When the magnesium palladium antimonide Mg4Pd5Sb4 [R3m] is calculated with r2SCAN, the T_vis of a 10 nm film is 69 %, the spectral extent of optical hyperbolicity is 0.00 eV and the mean ε2 over 800–2500 nm (interband only, no Drude term) is 20. When S vacancy in AgHg2GaS4 [I-42m] is calculated with r2SCAN with HSE06 band edges (remark: further charges may be stable), the (2+/0) transition level above the valence band is 0.69 eV and the (2+/0) transition level below the conduction band is 0.49 eV. When C2H4B7N7 [Pm] is calculated with r2SCAN+rVV10, the net magnetization is 0.0 Bohr magnetons per atom. When Mg(10-10) grown on GdVO4(110) is calculated with r2SCAN+rVV10 (remark: this method failed a lab check: work of separation), the interface separation energy is 0.992 J/m2. When VCu3 [P63/mmc] is calculated with OFR2 (remark: not the ground state), the net magnetization is 0.5 Bohr magnetons per atom. We ran r2SCAN on the strontium cobalt carbide SrCoC [P21/c] and found that its DOS at the Fermi level is 0.13 per eV per atom. When Li4InAsO6 [C2] is calculated with r2SCAN, the cell volume per atom is 9 Å³/atom. When the point defect v_{S} in bismuth indium sulfide BiInS3 [P21/m] (site 2e at 0.75 0.25 0.48) is calculated with r2SCAN+rVV10 with HSE06 band edges (remark: further charges may be stable), the (2+/0) transition level above the valence band is 0.99 eV and the (2+/0) transition level below the conduction band is 0.98 eV. When CaLaPtGe2 [C2/m] is calculated with r2SCAN, the ρλ figure of merit along the worst transport axis is 66.8 ×10⁻¹⁶ Ω m². When Tl2UOF5 [I4mm] is calculated with HSE06, the calculated band gap Eg is 3.9 eV. When chalcopyrite BeSnAs2 [I-42d] is calculated with rev-vdW-DF2, the cell volume per atom is 22 Å³/atom. When the yttrium scandium arsenide YSc2As3 [P-3m1] is calculated with r2SCAN, the ħω_p (intraband, unscreened) is 2.36 eV, the lowest plasmon energy is 16.81 eV, the solar absorptance of an opaque sample is 59 %, the T_vis of a 10 nm film is 33 %, the spectral extent of optical hyperbolicity is 0.00 eV and the mean ε2 over 800–2500 nm (interband only, no Drude term) is 7.2.